Br1 Cs2 F6 W1 in C2/m, #12 was studied in r2SCAN+U shifted to the HSE06 gap, where its theoretical E_onset − E_g equals 0.16 eV, its photon energy hν at the 10 per micron onset of direct absorption equals 6.44 eV, its α_direct at λ = 589 nm equals 0.00 per μm and its limiting efficiency of a 0.5-micrometre-thick solar cell based on the direct absorption spectrum equals 11.1 %. Within r2SCAN+rVV10 shifted to the HSE06 gap, Ca1 S4 Tl1 V1 in P2_1/m, #11 is found to have a theoretical E_onset − E_g of 0.32 eV, a photon energy hν at the 10 per micron onset of direct absorption of 2.75 eV, an α_direct at λ = 589 nm of 0.00 per μm and a limiting efficiency of a 0.5-micrometre-thick solar cell based on the direct absorption spectrum of 9.4 %. Within r2SCAN+rVV10 shifted to the HSE06 gap, Br1 I1 Mo1 O2 in Cc, #9 is found to have a theoretical E_onset − E_g of 0.20 eV, a photon energy hν at the 10 per micron onset of direct absorption of 1.14 eV, an α_direct at λ = 589 nm of 50 per μm and a limiting efficiency of a 0.5-micrometre-thick solar cell based on the direct absorption spectrum of 23.8 %. Within r2SCAN+rVV10 shifted to the HSE06 gap, Mg1 Se4 Sn1 Tl2 in I-42m, #121 is found to have a theoretical E_onset − E_g of 1.15 eV, a photon energy hν at the 10 per micron onset of direct absorption of 2.62 eV, an α_direct at λ = 589 nm of 0.63 per μm and a limiting efficiency of a 0.5-micrometre-thick solar cell based on the direct absorption spectrum of 9.1 %. As1 Cd1 K1 in P4/nmm, #129 was studied in r2SCAN+rVV10 shifted to the HSE06 gap, where its theoretical E_onset − E_g equals 0.07 eV, its photon energy hν at the 10 per micron onset of direct absorption equals 2.24 eV, its α_direct at λ = 589 nm equals 9.1 per μm and its limiting efficiency of a 0.5-micrometre-thick solar cell based on the direct absorption spectrum equals 26.9 %. Within r2SCAN+rVV10 shifted to the HSE06 gap, Ho3 Li4 Tb1 Te8 in R-3m, #166 (remark: 4f levels left out) is found to have a theoretical E_onset − E_g of 1.25 eV, a photon energy hν at the 10 per micron onset of direct absorption of 2.88 eV, an α_direct at λ = 589 nm of 0.014 per μm and a limiting efficiency of a 0.5-micrometre-thick solar cell based on the direct absorption spectrum of 3.9 %. Within r2SCAN+rVV10 shifted to the HSE06 gap, Gd1 Te2 Tl1 in R-3m, #166 is found to have a theoretical E_onset − E_g of 0.94 eV, a photon energy hν at the 10 per micron onset of direct absorption of 2.47 eV, an α_direct at λ = 589 nm of 2.3 per μm and a limiting efficiency of a 0.5-micrometre-thick solar cell based on the direct absorption spectrum of 12.7 %. Li4 O18 in P2_1/c, #14 was studied in r2SCAN shifted to the HSE06 gap, where its theoretical E_onset − E_g equals 0.11 eV, its photon energy hν at the 10 per micron onset of direct absorption equals 1.07 eV, its α_direct at λ = 589 nm equals 17 per μm and its limiting efficiency of a 0.5-micrometre-thick solar cell based on the direct absorption spectrum equals 25.3 %.